Calculated properties

We ran r2SCAN+rVV10 on germanium monoxide (GeO) [No. 87] and found that its occupation n_4s per Ge atom is 1.5, its occupied Ge 4s band centre relative to the VBM is -5.56 eV, its occupation n_4p per Ge atom is 1.4, its occupied Ge 4p band centre relative to the VBM is -3.79 eV, its occupation n_2p per O atom is 4.9 and its occupied O 2p band centre relative to the VBM is -5.01 eV.

We ran DFT-r2SCAN on CaCo4Ge6 [I-42m] and found that its occupation n_3d per Co atom is 8.0, its occupied Co 3d band center relative to the Fermi level is -2.17 eV, its occupation n_4s per Ge atom is 1.5, its occupied Ge 4s band center relative to the Fermi level is -9.08 eV, its occupation n_4p per Ge atom is 2.8 and its occupied Ge 4p band center relative to the Fermi level is -3.92 eV.

We ran DFT-r2SCAN on Na3Si3N5 [No. 2] and found that its occupation n_3p per Si atom is 1.2, its occupied Si 3p band centre relative to the VBM is -4.71 eV, its occupation n_2p per N atom is 4.6 and its occupied N 2p band centre relative to the VBM is -3.04 eV.

We ran DFT-r2SCAN on Ga4AgPt3La2 [No. 115] and found that its occupation n_4d per Ag atom is 9.7, its occupied Ag 4d band center relative to the Fermi level is -5.36 eV, its occupation n_4s per Ga atom is 1.2, its occupied Ga 4s band center relative to the Fermi level is -6.63 eV, its occupation n_4p per Ga atom is 2.2 and its occupied Ga 4p band center relative to the Fermi level is -2.98 eV.

We ran r2SCAN+rVV10 on Cd3CaRb4Cl12 [No. 229] and found that its occupation n_4p per Rb atom is 6.0, its occupied Rb 4p band centre relative to the VBM is -8.97 eV, its occupation n_4d per Cd atom is 10, its occupied Cd 4d band centre relative to the VBM is -6.70 eV, its occupation n_3p per Cl atom is 5.7 and its occupied Cl 3p band centre relative to the VBM is -1.39 eV.

We ran DFT-r2SCAN on ordered Na0.5Li0.5BaH3 [No. 225] and found that its occupation n_5p per Ba atom is 6.0, its occupied Ba 5p band centre relative to the VBM is -12.29 eV, its occupation n_1s per H atom is 1.6 and its occupied H 1s band centre relative to the VBM is -1.61 eV.

We ran DFT-r2SCAN on Co4Y3B4N3 [No. 139] and found that its occupation n_4d per Y atom is 1.7, its occupied Y 4d band center relative to the Fermi level is -3.79 eV, its occupation n_3d per Co atom is 7.9, its occupied Co 3d band center relative to the Fermi level is -1.82 eV, its occupation n_2p per B atom is 2.3 and its occupied B 2p band center relative to the Fermi level is -4.32 eV.

We ran DFT-r2SCAN on AgPt2Pd3 [No. 123] and found that its occupation n_4d per Pd atom is 9.3, its occupied Pd 4d band center relative to the Fermi level is -2.52 eV, its occupation n_5d per Pt atom is 8.9, its occupied Pt 5d band center relative to the Fermi level is -3.06 eV, its occupation n_4d per Ag atom is 9.8 and its occupied Ag 4d band center relative to the Fermi level is -4.28 eV.

When La3Ir5Al6 [Pmmn] is calculated with DFT-r2SCAN, the occupation n_5d per La atom is 2.3, the occupied La 5d band center relative to the Fermi level is -2.91 eV, the occupation n_4f per La atom is 0.2, the occupied La 4f band center relative to the Fermi level is -1.98 eV, the occupation n_5d per Ir atom is 8.1 and the occupied Ir 5d band center relative to the Fermi level is -2.73 eV.

We ran r2SCAN+rVV10 on C15H16N2O3 [No. 2] and found that its occupation n_2p per C atom is 2.7, its occupied C 2p band centre relative to the VBM is -5.31 eV, its occupation n_1s per H atom is 0.7, its occupied H 1s band centre relative to the VBM is -5.71 eV, its occupation n_2p per O atom is 4.6 and its occupied O 2p band centre relative to the VBM is -3.71 eV.

We ran r2SCAN+rVV10 on CuPbTlBr4 [No. 11] and found that its occupation n_6s per Tl atom is 2.0, its occupied Tl 6s band centre relative to the VBM is -4.69 eV, its occupation n_6p per Tl atom is 0.8, its occupation n_6s per Pb atom is 2.0, its occupied Pb 6s band centre relative to the VBM is -7.79 eV and its occupation n_6p per Pb atom is 1.4.

When NbHgKBr6 [No. 163] is calculated with r2SCAN+rVV10, the occupation n_3p per K atom is 6.0, the occupied K 3p band centre relative to the VBM is -13.73 eV, the occupation n_5d per Hg atom is 10, the occupied Hg 5d band centre relative to the VBM is -5.09 eV, the occupation n_4d per Nb atom is 3.6 and the occupation n_4p per Br atom is 5.3.